{"compound": "CsTl2LaF6", "space_group": "R3", "method": "DFT (r2SCAN)", "atomic volume [A^3/atom]": 23.3}
{"compound": "Mg4Bi3", "space_group": "I-43d", "method": "r2SCAN+rVV10", "450 nm reflectance [%]": 55, "550 nm reflectance [%]": 52, "633 nm reflectance [%]": 54, "650 nm reflectance [%]": 54}
{"compound": "Sc3SiC", "space_group": "P4/mbm", "method": "DFT (r2SCAN)", "remark": "metallic, and in good metals electrons carry most of the heat", "Pugh's ratio B/G": 1.29, "longitudinal sound velocity [km/s]": 8.30, "transverse wave speed c_T [km/s]": 5.12, "average acoustic velocity [km/s]": 5.65, "Debye characteristic temperature [K]": 650, "minimum lattice thermal conductivity κ_min [W m⁻¹ K⁻¹]": 1.5}
{"compound": "CoVSe3", "space_group": "Ama2", "method": "r2SCAN+rVV10 shifted to the HSE06 gap", "index of refraction along a at a wavelength of 589 nm": 2.78, "refractive index n_b at 589 nm": 3.51, "refractive index along the c axis at 589 nm": 2.77}
{"compound": "KAuSe2", "space_group": "P4/mbm", "method": "PET-MAD-S 1.6 (machine-learned potential)", "lowest zone-centre optic mode frequency (negative when imaginary) [cm⁻¹]": 22.26}
{"compound": "KCd4As3", "space_group": "R-3m", "system": "holes", "method": "r2SCAN + SOC", "remark": "The undoped crystal's own electrons and holes change the coefficient by 10 μV/K or more up to 10¹⁹ per cm³ at 300 K, up to 10²⁰ at 600 K and up to 10²⁰ at 900 K, and the second set's often at heavier doping and lower temperature too. Those values, of which some even have their sign reversed, hang on the gap, and on giving electrons and holes the same relaxation time. r2SCAN usually makes a gap too narrow", "S at carrier concentration 1e+18 cm⁻³ and T = 900 K [μV K⁻¹]": -71, "S at carrier concentration 1e+19 cm⁻³ and T = 900 K [μV K⁻¹]": -59, "S at carrier concentration 1e+20 cm⁻³ and T = 900 K [μV K⁻¹]": 83, "S at carrier concentration 1e+21 cm⁻³ and T = 900 K [μV K⁻¹]": 93}
{"compound": "CsAuSn2 (100) surface", "space_group": "Fd-3m", "method": "DFT (r2SCAN)", "surface energy per unit area [J m-2]": 0.27}
{"compound": "Y3In", "space_group": "Pm-3m", "method": "DFT (r2SCAN)", "orbital-resolved DOS at E_F for Y 4d (eV⁻¹ per Y atom)": 0.75, "orbital-resolved DOS at E_F for In 5s (eV⁻¹ per In atom)": 0.005, "orbital-resolved DOS at E_F for In 5p (eV⁻¹ per In atom)": 0.18}
{"compound": "tavorite vanadium fluorophosphate", "system": "temperature: 300, mass of: V, mass: 200.0", "method": "Boltzmann equation in the hybrid HSE06, with V's mass set to 200", "remark": "without scattering by spins", "lattice thermal conductivity along the b axis at 300 K from the Boltzmann transport equation in HSE06 with the atomic mass of one element changed [W m⁻¹ K⁻¹]": 4.29, "c-axis lattice thermal conductivity κ_l at T = 300 K from Boltzmann transport with the HSE06 hybrid functional and a modified mass for one element [W m⁻¹ K⁻¹]": 10.79}
{"compound": "Mn2AlSi", "space_group": "I4/mmm", "method": "DFT (r2SCAN)", "mass density [g/cc]": 5.32, "cohesive energy per atom [eV/atom]": 3.99, "density of states at the Fermi energy [per eV per atom]": 0.618}
{"compound": "Sr2P2S6", "space_group": "P21/c", "system": "inner-shell 2p3/2 electrons of P atoms", "method": "hybrid DFT (HSE06)", "E_B measured from E_VBM [eV]": 130.06}
{"compound": "Sc6GeTe2Se3", "space_group": "C2/m", "method": "DFT (r2SCAN)", "atomic volume [A^3/atom]": 22.2}